Computed values

crystal, symmetry, functional, average Bader charge of Co [e], average Bader charge of Pd [e], average Bader charge of P [e]
tetragonal CoPd5P, P4/mmm, DFT (r2SCAN), 0.64, -0.14, 0.09